DFT results

- intermetallic LaCo4 (I4/mmm, tetragonal): DFT (r2SCAN) orbital-resolved DOS at EF for La 5d (eV⁻¹ per La atom) 0.44, orbital-resolved DOS at EF for La 4f (eV⁻¹ per La atom) 0.072, orbital-resolved DOS at EF for Co 3d (eV⁻¹ per Co atom) 0.58
- Na3RhH4 (sodium rhodium hydride) (Cmcm, orthorhombic): DFT (r2SCAN) shortest Rh–H bond length 1.67 Å, shortest Na–H bond length 2.24 Å
- fcc Pd (100) deposited on rhombohedral Ni3S2 (10-11): r²SCAN+rVV10 work of separation 2.73 J/m², shortest film–substrate distance 2.30 Å, contact potential difference V_CPD 0.44 eV
- Ba4In2Se2S5 (P4/mbm): r²SCAN+rVV10 electron eff. mass (ab plane) 0.50 m_0, effective electron mass in the c direction 0.32 m_0
- TiMo2TaSi4 (titanium molybdenum tantalum silicide) (Pmm2, orthorhombic): DFT (r2SCAN) calculated band gap 0.00 eV
- interface between TaB and AlN (0001): r²SCAN with HSE06 band edges (remark: this method failed its lab check) electron barrier height 2.57 eV, hole barrier height 3.04 eV
- Pd6BiSb2 (palladium bismuth antimonide) (P-62m, hexagonal): DFT (r2SCAN) n(Sb 5s) per atom summed over filled states 1.6, occupied Sb 5s band centre relative to EF -10.21 eV, n(Sb 5p) per atom summed over filled states 3.2, occupied Sb 5p band centre relative to EF -4.56 eV
- Mn2PdCuSb2 (manganese palladium copper antimonide) (R3m, rhombohedral): DFT (r2SCAN) bulk modulus K 94 GPa